Simulation summary

| Compound | Space group | Theory | Result |
|---|---|---|---|
| AsBiSe₅Sn₂ | Cmc2₁ | r2SCAN-L | cell volume (36 atoms) 1078 Å³ |
| Ag₂Al₂Y | I4/mmm | PET-MAD-S 1.6 (machine-learned potential) | cell volume 198.9 Å³; number of formula units Z 2; volume per atom 19.89 Å³ |
| (H₃O)SbBr₆·2H₂O | P2₁/c | r2SCAN+rVV10 | cell volume 1193 Å³; number of formula units Z 4 |
| Bi₂Cu₂InPd₂Sn | P3m1 | PET-OMat-S (machine-learned potential) | cell volume 170.3 Å³; number of formula units Z 1; volume per atom 21.29 Å³ |
| Ga₃Ir₂La₂ | C2/m | r²SCAN | cell volume (Z = 2) 289.4 Å³ |
| GaScZr | P4/nmm | HISS | cell volume (6 atoms) 124.3 Å³ |
| NSc₂Sn | R3̄m | r²SCAN | cell volume (hexagonal axes, Z = 3) 203.8 Å³ |
| Hf2SiN | P63/mmc | r²SCAN | cell volume (8 atoms) 118.0 Å³ |
| Cu3V(PO4)4 | Pm | r²SCAN | cell volume (24 atoms) 266.4 Å³ |
| Cu₃SeTe₂ | Pmm2 | r2SCAN+rVV10 | cell volume 256.1 Å³; number of formula units Z 2 |
| Hf₂N | P3̄m1 | SevenNet-0 (machine-learned potential) | cell volume (Z = 1) 46.31 Å³ |
| H₆La₂Mo | Fm3̄m | r2SCANh | cell volume 436.0 Å³; number of formula units Z 4 |
| AlAs₆BGa₂In₂ | Cm | PBEsol | cell volume 543.3 Å³; number of formula units Z 2 |
| HPd₃Sn | Pm3̄m | r²SCAN | cell volume (5 atoms) 66.75 Å³; volume per atom 13.35 Å³ |